DFT results

| Compound | Theory | Remark | Result |
|---|---|---|---|
| single-layer ZrS2/PtTe interface | r2SCAN+rVV10 | - | unrelaxed separation energy per unit area 0.297 J m⁻²; interfacial spacing 3.33 Å; contact work function 4.782 eV; change in E_vac after adding the 2D layer 0.547 eV |
| single-layer HfS2/Pt(100) interface | r2SCAN+rVV10 | the sheet didn't stay whole | unrelaxed separation energy per unit area 1.857 J m⁻²; interfacial spacing 2.118 Å; contact work function 5.820 eV; change in E_vac after adding the 2D layer -0.565 eV |
| single-layer MoS2/Hf(0001) interface | r2SCAN+rVV10 | the sheet didn't stay whole | unrelaxed separation energy per unit area 3.31 J m⁻²; interfacial spacing 1.77 Å; contact work function 4.57 eV; change in E_vac after adding the 2D layer 0.370 eV |
| single-layer PtSe2/VS2 interface | r2SCAN+rVV10 | - | unrelaxed separation energy per unit area 0.307 J m⁻²; interfacial spacing 3.24 Å; contact work function 5.68 eV; change in E_vac after adding the 2D layer -0.343 eV |
| monolayer ZrS2 on Pd(111) | r2SCAN+rVV10 | - | unrelaxed separation energy per unit area 1.555 J m⁻²; interfacial spacing 2.004 Å; contact work function 5.302 eV; change in E_vac after adding the 2D layer 0.163 eV |
| single-layer ZrSe2/Re(10-10) interface | r2SCAN+rVV10 | the sheet didn't stay whole | unrelaxed separation energy per unit area 2.01 J m⁻²; interfacial spacing 1.89 Å; contact work function 4.84 eV; change in E_vac after adding the 2D layer 0.137 eV |
| single-layer ZrS3/ZrC(100) interface | r2SCAN+rVV10 | - | unrelaxed separation energy per unit area 0.571 J m⁻²; interfacial spacing 3.077 Å; contact work function 4.055 eV; change in E_vac after adding the 2D layer 0.647 eV |
| single-layer Bi2Te3/Ti2CCl2 interface | r2SCAN+rVV10 | - | unrelaxed separation energy per unit area 0.223 J m⁻²; interfacial spacing 3.53 Å; contact work function 4.61 eV; change in E_vac after adding the 2D layer 0.0743 eV |
| monolayer MoSSe (S side down) on Al(110) | r2SCAN+rVV10 | - | unrelaxed separation energy per unit area 0.777 J m⁻²; interfacial spacing 2.406 Å; contact work function 4.095 eV |
| single-layer WSSe (S side down)/Mo(111) interface | r2SCAN+rVV10 | - | unrelaxed separation energy per unit area 2.023 J m⁻²; interfacial spacing 1.826 Å; contact work function 4.027 eV; change in E_vac after adding the 2D layer 0.045 eV |
| single-layer SnSe/1T-TaS2 interface | r2SCAN+rVV10 | - | unrelaxed separation energy per unit area 0.354 J m⁻²; interfacial spacing 3.16 Å; contact work function 5.19 eV |
| single-layer Sb2Te3/VTe2 interface | r2SCAN+rVV10 | - | unrelaxed separation energy per unit area 0.276 J m⁻²; interfacial spacing 3.60 Å; contact work function 4.83 eV; change in E_vac after adding the 2D layer -0.0801 eV |
| monolayer HfSe2 on Au(110) | r2SCAN+rVV10 | - | unrelaxed separation energy per unit area 0.720 J m⁻²; interfacial spacing 2.507 Å; contact work function 5.019 eV; change in E_vac after adding the 2D layer -0.129 eV |
| single-layer ZrS2/W(110) interface | r2SCAN+rVV10 | the sheet didn't stay whole | unrelaxed separation energy per unit area 2.707 J m⁻²; interfacial spacing 1.999 Å; contact work function 4.874 eV; change in E_vac after adding the 2D layer 0.058 eV |
| single-layer BiOI/Cu(110) interface | r2SCAN+rVV10 | - | unrelaxed separation energy per unit area 0.637 J m⁻²; interfacial spacing 2.48 Å; contact work function 4.44 eV |
| single-layer ZrS2/Sn(100) interface | r2SCAN+rVV10 | - | unrelaxed separation energy per unit area 0.470 J m⁻²; interfacial spacing 3.066 Å; contact work function 4.168 eV; change in E_vac after adding the 2D layer 1.115 eV |
| single-layer Sb2Te3/Nb(110) interface | r2SCAN+rVV10 | the sheet didn't stay whole | unrelaxed separation energy per unit area 4.02 J m⁻²; interfacial spacing 2.21 Å; contact work function 4.61 eV; change in E_vac after adding the 2D layer -0.0658 eV |
| single-layer GeSe/NbS2 interface | r2SCAN+rVV10 | - | unrelaxed separation energy per unit area 0.441 J m⁻²; interfacial spacing 3.04 Å; contact work function 6.28 eV; change in E_vac after adding the 2D layer -1.05 eV |
| single-layer BiOI/Bi(0001) interface | r2SCAN+rVV10 | - | unrelaxed separation energy per unit area 0.272 J m⁻²; interfacial spacing 3.226 Å; contact work function 4.218 eV; change in E_vac after adding the 2D layer 0.210 eV |